r2SCAN+rVV10 predicts that SrI2 (R-3) has a conventional cell volume (hexagonal axes) of 3786 Å³ and a number of atoms in the cell of 54. DFT (r2SCAN) predicts that SrPd₃Be intermetallic (Pm3̄m) has a conventional cell volume (Z = 1) of 86.35 Å³. PET-OMat-S (machine-learned potential) gives BaGe6 (Cmcm) a conventional cell volume of 703.3 Å³, a number of formula units Z of 4 and a volume per atom of 25.12 Å³. r2SCAN+U predicts that PaHfMoO6 (P-31c) has a conventional cell volume of 236.2 Å³, a number of formula units Z of 2 and a volume per atom of 13.12 Å³. DFT (r2SCAN) gives the tin copper sulfide Sn₂Cu₅S₇ (C2) a conventional cell volume (Z = 2) of 546.2 Å³. MACE-MPA-0 (machine-learned potential) predicts that PbAu2GeO4 (I222) has a conventional cell volume of 277.8 Å³ and a number of atoms in the cell of 16. DFT (PBE) gives HfMn4Al8 (I4/mmm) a conventional cell volume of 367.1 Å³ and a number of atoms in the cell of 26. r2SCAN+SOC predicts that Zr3Rh (Pm-3n) has a conventional cell volume (Z = 2) of 159.3 Å³. PW91 predicts that hexagonal GaP has a conventional cell volume (4 atoms) of 84.93 Å³ and a volume per atom of 21.23 Å³. DFT (r2SCAN) predicts that Ag2Ba3O6 (I4/mmm) has a conventional cell volume (22 atoms) of 369.4 Å³. DFT (r2SCAN) gives Bi4MnFe3O12 (Cc) a conventional cell volume (80 atoms) of 993.6 Å³. hybrid DFT (HSE06) predicts that Nb2NiSi2 (P4/mbm) has a conventional cell volume of 142.0 Å³ and a number of formula units Z of 2. DFT (r2SCAN) gives Mn₄Pt₄Ni₅ intermetallic (I4/m) (remark: not the ground state) a conventional cell volume (26 atoms) of 342.9 Å³. r2SCAN+U+rVV10 predicts that Mn₂Mo₂O₇F₂ (Imm2) has a conventional cell volume (Z = 2) of 347.4 Å³ and a volume per atom of 13.36 Å³. mBEEF predicts that Mg₂ZrCu intermetallic (P4/mmm) has a conventional cell volume of 74.14 Å³, a number of formula units Z of 1 and a volume per atom of 18.54 Å³. DFT (PBEsol) predicts that Mo2Si3C5 (Imm2) has a conventional cell volume (Z = 2) of 226.6 Å³. MACE-MPA-0 (machine-learned potential) gives Ag12Al5Zn (P-62m) a conventional cell volume (18 atoms) of 302.8 Å³. DFT (PBEsol) gives the strontium lanthanum nickel oxide SrLaNiO₄ (I4mm) (remark: doubtful) a conventional cell volume (Z = 2) of 176.2 Å³ and a volume per atom of 12.59 Å³. SevenNet-0 (machine-learned potential) gives CsNaBi2Ti4O12 (Amm2) a conventional cell volume (40 atoms) of 588.5 Å³ and a volume per atom of 14.71 Å³. DFT (r2SCAN) predicts that the magnesium copper germanide MgCuGe (I4/mmm) has a conventional cell volume (12 atoms) of 197.4 Å³. DFT (r2SCAN) gives NbIBr (F4̄3m) a conventional cell volume of 1290 Å³ and a number of formula units Z of 16. DFT (r2SCAN) gives Y2Pd3ZnGe4 (P-4m2) a conventional cell volume of 182.2 Å³ and a number of formula units Z of 1. SevenNet-l3i5 (machine-learned potential) predicts that the manganese copper silicide Mn₂CuSi (F4̄3m) has a conventional cell volume of 182.7 Å³, a number of atoms in the cell of 16 and a volume per atom of 11.42 Å³. r2SCAN+U predicts that the lithium nickel cobalt oxide Li₂Ni₃CoO₈ (P1̄) has a conventional cell volume (Z = 1) of 132.6 Å³.